DFT results

| Formula | Symmetry | Case | Method | Remark | ω_max(Γ) [1/cm] |
|---|---|---|---|---|---|
| GaSnSb | P-3m1 | -3% [1-100] uniaxial strain | DFT (PBEsol) | without LO-TO splitting | 240 |
| Ba3FeSb2O6 | P-3m1 | - | CHGNet 0.3.0 (machine-learned potential) | without LO-TO splitting | 584 |
| TiNiCuAl | F-43m | P = 4 GPa | PET-OMAD-S (machine-learned potential) | without LO-TO splitting | 318 |
| Al₂BP₃O₁₂ | P6₃/m | - | r2SCANh | without LO-TO splitting | 1446 |
| GeSb₂Se₂Te₂ | R-3m | (10-10) plane strained biaxially by +1% | PET-OMat-S (machine-learned potential) | without LO-TO splitting | 178 |
| Sc₂Ag₃ | I4/mmm | P = 7.5 GPa | HSE06 hybrid DFT | without LO-TO splitting | 260 |
| Sc₂Al₃N₅ | Imm2 | - | PET-OMat-S (machine-learned potential) | without LO-TO splitting | 740 |
| Cs₄ZnSb₂ | R-3m | - | DFT (PBEsol) | without LO-TO splitting | 276 |
| GaAl₆BN₈ | P-4m2 | (001) plane strained biaxially by -1% | r2SCAN meta-GGA | without LO-TO splitting | 850 |
| Tl₂PdCl₆ | Fm-3m | - | r2SCAN+rVV10 | without LO-TO splitting | 342 |
| La₂InGa | Fm-3m | - | DFT (PBEsol) | without LO-TO splitting | 121 |
| YPd | Cmcm | - | DFT (PBEsol) | without LO-TO splitting | 173 |
| LaYCN₂O₂ | P3m1 | - | SevenNet-l3i5 (machine-learned potential) | without LO-TO splitting | 2170 |
| A15 Ta₃Au | - | -0.5% [001] uniaxial strain | EAM (force field) | without LO-TO splitting | 200 |
| LiAgSe | F-43m | on the lattice of LiAgTe | DFT-LDA | without LO-TO splitting | 177 |
| Ba₅SSe₄ | Immm | - | r2SCAN meta-GGA | without LO-TO splitting | 194 |
| SrSbO2F | P21/m | - | r2SCAN meta-GGA | without LO-TO splitting | 708 |
| Re2CoSn3 | Cmmm | on the lattice of Mn2CoSn3 | DFT (PBEsol) | without LO-TO splitting | 288 |
| Rb2VI3F | Immm | on the lattice of K2VI3F | HSE06 hybrid DFT | without LO-TO splitting | 322 |
| FePtNi₄ | Cmmm | - | SevenNet-0 (machine-learned potential) | without LO-TO splitting | 235 |
| Pt₂CuAl₆ | P-3m1 | - | PET-OMAD-S (machine-learned potential) | without LO-TO splitting | 295 |
| Cd₆SnSiNF | F-43m | - | DFT-LDA | without LO-TO splitting | 399 |
| Ca₃Al₃Si₂NbO₁₄ | P321 | - | DFT (PBEsol) | without LO-TO splitting | 974 |
| Sr₂CoScAsO₃ | P4/nmm | - | r2SCAN meta-GGA | has imaginary modes; without LO-TO splitting | 653 |
| Pb₅SeTe₄ | R-3m | - | DFT (PBEsol) | without LO-TO splitting | 130 |
| KLaAg₂I₆ | R3 | - | DFT (PBEsol) | without LO-TO splitting | 135 |
| In3GaP3Sb | R3m | - | r2SCAN meta-GGA | without LO-TO splitting | 352 |
| Ba2MgAs2 | Cmc21 | - | r2SCAN+rVV10 | without LO-TO splitting | 255 |
| La2SeF2Cl2 | R-3m | - | PET-MAD-S 1.6+D3(BJ) (machine-learned potential) | without LO-TO splitting | 308 |
| Sr₂NiH₄ | I4/mmm | - | DFT (PBEsol) | without LO-TO splitting | 1772 |
| PdCu₄ | I4/m | +0.75% [001] uniaxial strain | MACE-MPA-0 (machine-learned potential) | without LO-TO splitting | 206 |
| TiW2O8 | P-3m1 | on the lattice of HfW2O8 | r2SCAN+D3(BJ) | without LO-TO splitting | 1014 |